Calculated properties

| crystal | symmetry | system | method | remark | result |
|---|---|---|---|---|---|
| SrZnSbI | No. 166 | - | r2SCAN+rVV10 | - | principal EFG component V<sub>zz</sub> at the Sr site -0.25 ×10²¹ V/m²; strontium electric field gradient (EFG) asymmetry parameter 0.00; abs(C<sub>Q</sub>) for Sr 1.85 MHz; maximum strontium nuclear quadrupole resonance (NQR) frequency 0.308 MHz; principal EFG component V<sub>zz</sub> at the Zn site 0.72 ×10²¹ V/m²; zinc electric field gradient (EFG) asymmetry parameter 0.00 |
| LiCu4B9C12N9I5 | P1 | - | DFT-HSE06 | - | calculated smallest direct gap 0.93 eV; calculated band gap in the presence of spin-orbit coupling 0.93 eV |
| LiTlPb<sub>2</sub>Cl<sub>6</sub> | No. 146 | - | DFT-HSE06 | - | calculated smallest direct gap 4.12 eV; calculated band gap in the presence of spin-orbit coupling 3.18 eV; calculated direct band gap with SOC 3.25 eV |
| KCuCm2Se4 | Cmcm | - | r2SCAN+rVV10 | - | minimum Cu–Se interatomic distance 2.45 angstrom; Cm–Se nearest-neighbor distance 2.85 angstrom; minimum K–Se interatomic distance 3.22 angstrom |
| YNbNi | No. 59 | - | DFT-r2SCAN | - | ρ × λ (worst axis) 47.2 ×10⁻¹⁶ Ω m² |
| LaY3O6 | C2 | N on O's site, site 4c at 0.16 0.41 0.02 | DFT-HSE06 | further charges may be stable | (0/+2) thermodynamic transition level above the valence band edge 1.80 eV; (0/+2) thermodynamic transition level below the conduction band edge 3.39 eV; (-1/0) thermodynamic transition level above the valence band edge 2.28 eV; (-1/0) thermodynamic transition level below the conduction band edge 2.91 eV |
| rhombohedral LiCoO2 (10-14) on cubic InP (100), coincidence cell 2 | - | - | r2SCAN+rVV10 | - | minimum atom–atom distance between film and substrate 1.69 angstrom |
| ZnFe(PO4)2 | P21/m | at 300 K | r2SCAN+U | - | phonon frequency below which 50% of the heat is carried for a grain size of 100 nm 67 cm⁻¹; phonon frequency below which 90% of the heat is carried for a grain size of 100 nm 206 cm⁻¹ |
| Ti2GeC | R-3m | - | DFT-r2SCAN | - | number of electrons in occupied 3d states per Ti atom 2.8; mean energy of the filled titanium 3d states measured from the Fermi level -2.85 eV; number of electrons in occupied 4s states per Ge atom 1.5; mean energy of the filled germanium 4s states measured from the Fermi level -8.93 eV; number of electrons in occupied 4p states per Ge atom 2.9; mean energy of the filled germanium 4p states measured from the Fermi level -3.35 eV |
| C<sub>28</sub>H<sub>18</sub>N<sub>6</sub>O<sub>10</sub>Zn<sub>2</sub> | No. 2 | - | r2SCAN+rVV10 | - | energy spacing of the two uppermost valence bands 0.14 eV |
| ZrBe<sub>5</sub> | No. 191 | - | DFT-r2SCAN | - | ⟨ε<sub>2</sub>^inter⟩ (800–2500 nm) 28 |
| CaHfS3 | Pnma | - | DFT-r2SCAN | - | vibrational free energy F<sub>vib</sub> at T = 50 K 36 meV per atom; vibrational free energy F<sub>vib</sub> at T = 100 K 32 meV per atom; vibrational free energy F<sub>vib</sub> at T = 200 K 15 meV per atom; vibrational free energy F<sub>vib</sub> at T = 298 K -12 meV per atom; vibrational free energy F<sub>vib</sub> at T = 600 K -138 meV per atom; vibrational free energy F<sub>vib</sub> at T = 1000 K -364 meV per atom |
| La<sub>2</sub>Pu<sub>2</sub>O<sub>7</sub> | No. 227 | - | DFT-r2SCAN | - | Pu spin moment magnitude (with SOC) 3.40 μB; net spin moment with SOC 7.68 μB per formula unit |
| Co<sub>3</sub>Ni<sub>3</sub>GeP<sub>2</sub> | No. 189 | - | DFT (LDA) | - | shear modulus G 70 GPa; Young's modulus 192 GPa |
| Zr<sub>4</sub>CoCuP<sub>2</sub> | No. 6 | - | DFT-r2SCAN | - | plasma frequency 1.75 eV; RMS Fermi velocity 1.93 ×10⁵ m/s; bulk resistivity × electron mean free path 33.7 ×10⁻¹⁶ Ω m²; lowest plasma frequency ω<sub>p</sub> 1.29 eV; plasma frequency along the direction where it is highest 2.03 eV; resistivity × MFP along the best axis 26.1 ×10⁻¹⁶ Ω m² |
| Sr<sub>2</sub>MgGeN | No. 123 | - | DFT-r2SCAN | - | reflectance dip wavelength 600 nm; dip reflectivity R<sub>dip</sub> 30 % |
| Ba4As2HBr | R-3m | - | MGGAC | - | electron effective mass 0.64 m_0 |
| SrSeO<sub>4</sub> | No. 14 | single point on the r2SCAN geometry | G₀W₀@r2SCAN | - | calculated VBM–CBM gap 7.4 eV |
| SrCaMgP<sub>2</sub> | No. 36 | mobile holes (h⁺) | HSE06 + spin-orbit coupling | - | thermoelectric power at 300 K and a carrier density of 1e+18 cm⁻³ 442 μV K⁻¹; thermoelectric power at 300 K and a carrier density of 1e+19 cm⁻³ 249 μV K⁻¹; thermoelectric power at 300 K and a carrier density of 1e+20 cm⁻³ 95 μV K⁻¹; thermoelectric power at 300 K and a carrier density of 1e+21 cm⁻³ 43 μV K⁻¹ |
| scheelite-type AgIO<sub>4</sub> | - | mobile holes (h⁺) | r2SCAN + spin-orbit coupling | The undoped crystal's own electrons and holes change the coefficient by 10 μV/K or more up to 10¹⁸ per cm³ at 300 K, up to 10²⁰ at 600 K and up to 10²¹ at 900 K, and the second set's often at heavier doping and lower temperature too. Those values, of which some even have their sign reversed, hang on the gap, and on giving electrons and holes the same relaxation time. r2SCAN usually makes a gap too narrow. HSE06 gives these bands a gap of 1.62 eV; The holes are so heavy that they may hop rather than move in bands, which the calculation assumes | thermoelectric power at 300 K and a carrier density of 1e+18 cm⁻³ 729 μV K⁻¹; thermoelectric power at 300 K and a carrier density of 1e+19 cm⁻³ 551 μV K⁻¹; thermoelectric power at 300 K and a carrier density of 1e+20 cm⁻³ 353 μV K⁻¹; thermoelectric power at 300 K and a carrier density of 1e+21 cm⁻³ 157 μV K⁻¹ |
| ThMn<sub>2</sub>Si<sub>2</sub> | No. 139 | - | DFT-r2SCAN | - | magnetic moment per atom 0.0 μ_B/atom |
| AuZn (110)/rhombohedral BaTiO<sub>3</sub> (11-20) junction | - | - | r2SCAN+rVV10 | - | minimum atom–atom distance between film and substrate 1.91 angstrom; interface dipole 1.06 eV |
| FeNi2 | C2/m | - | DFT-r2SCAN | - | Fe local moment 3.11 μB |
| Ag<sub>9</sub>In<sub>2</sub>Sn | No. 123 | - | DFT-r2SCAN | - | number of electrons in occupied 5s states per Sn atom 1.7; mean energy of the filled tin 5s states measured from the Fermi level -7.40 eV; number of electrons in occupied 5p states per Sn atom 3.1; mean energy of the filled tin 5p states measured from the Fermi level -3.31 eV |